## MnRh₂ in C2/m
HSE06 results
remark: not the ground state
DOS near EF (about ±0.2 eV): 0.618 states/eV per atom
spin polarisation near the Fermi level: 17.10 %
largest single-site spin moment (m_max): 4.285 μ_B

## ReFeB2 in Amm2
HSEsol results
remark: doubtful
wavenumber of the lowest-lying optical phonon at the Brillouin zone centre (negative if imaginary): 199.7 cm-1

## Pnma ZrGe(010) on Pnnm CrB4(001)
r²SCAN+rVV10 results
ideal work of separation (W_sep): 3.35 J m-2
minimum atom–atom distance between film and substrate: 2.21 Å
contact potential difference V_CPD: -1.28 eV

## RbNaMgO₂ in C2/c
PBEsol results
E_f: -1.77 eV atom⁻¹